Simulation summary

With r2SCAN, we obtain for Sr4PtCu3 [Pmm2] a net magnetic moment μ of 0.00 Bohr magnetons per atom. Calculations on TaNbCrMn [P4mm, No. 99] with r2SCAN (remark: metallic, and in good metals electrons carry most of the heat) yield a B/G ratio of 2.24, a vl of 5.64 km/s, a transverse sound velocity of 2.98 km/s, a Debye-averaged speed of sound of 3.34 km/s, a θD of 407 K and a lower limit of lattice thermal conductivity of 1.1 W/m·K. Calculations on MgZrAu2Ga2 [P-6m2] with r2SCAN yield a volume-normalised absorption cross-section of a small spherical particle in water over 400–700 nm of 14 μm²/μm³ and a volume-normalised absorption cross-section of a small spherical particle in water over 700–1350 nm of 6.1 μm²/μm³. With r2SCAN+rVV10 and PBEsol+U, we obtain for VS3 [P21/m, No. 11] a strongest IR peak position of 374 cm-1, an intensity of the strongest infrared line of 94.2 km/mol, a total infrared absorption intensity of 287 km/mol and a largest ωLO among the polar modes of 601 cm-1. With PBEsol+DMFT, we obtain for 2H-NbS2 [P63/mmc, No. 194] a max. long-lived d moment (PM state) of 0.248 μ_B, a maximum short-time (τ = 0) d-shell moment of 1.690 μ_B and a quasiparticle mass enhancement of 1.175. With r2SCAN, we obtain for La2Ag4Al5 [Immm, No. 71] an elastic constant C11 of 154 GPa, an elastic constant C12 of 56.7 GPa, an elastic constant C13 of 53.6 GPa, an elastic constant C22 of 147 GPa, an elastic constant C23 of 47.1 GPa and an elastic constant C33 of 101 GPa. Calculations on Mn2NiAl3 [P4/mmm, No. 123] with PBEsol yield a volumetric mass density of 5.596 g cm⁻³, a ⟨dNN⟩ of 2.522 angstrom, a cell length a of 2.759 angstrom, a lattice parameter c of 9.727 angstrom and a ⟨d⟩ from the Ni site to its 8 NNs of 2.480 angstrom. With r2SCAN+rVV10, we obtain for CdInCl3 [Pnma, No. 62] a hull distance of 0.0 meV/atom, a cohesive energy Ec of 2.85 eV per atom and a volumetric mass density of 4.31 g cm⁻³. Calculations on Zn2OS [I-42d, No. 122] with HSE06 with spin-orbit coupling where it matters, at 300 K yield a HSE06 density-of-states hole mass mdh of 1.78 mₑ. Calculations on ScMn3B2 [P6/mmm, No. 191] with r2SCAN yield a magnetization of 1.05 T and a DOS spin polarization at EF of -3 %. With r2SCAN+U, we obtain for CrOF3 [P41, No. 76] a Curie point Tc of 16 K, a mean-field ordering temperature of 22 K, a Weiss constant θ of 22 K, a magnon band width of 22 meV, a spin-wave stiffness coefficient of 31 meV Å² and an exchange stiffness parameter of 0.21 pJ/m. With a learned potential, we obtain for amorphous Ga0.13Ge0.36Te0.408Se0.102 a specific mass of 5.177 g cm⁻³, an atomic number density of 32.703 atoms/nm³ and an average number of nearest neighbors per atom of 3.186. With r2SCAN, we obtain for Sc6Mg2O [Fm-3m, No. 225] a modulus of rigidity (G) of 43.8 GPa, an E of 107 GPa, a ν of 0.23, a volumetric mass density of 2.95 g cm⁻³, a bulk modulus of 65.3 GPa and a Ranganathan–Ostoja-Starzewski anisotropy index of 0.94. Calculations on MgHgTe2 [Cm, No. 8] with SevenNet-0 (machine-learned potential) yield a mean atomic volume of 35.7 Å^3/atom. With r2SCAN+U, we obtain for NaCo2As3O10 [P-1] a bulk modulus K of 72 GPa. Calculations on PrCo2B2C [I4/mmm] with r2SCAN yield a total magnetic moment without the 4f contribution of 0.00 μB per formula unit.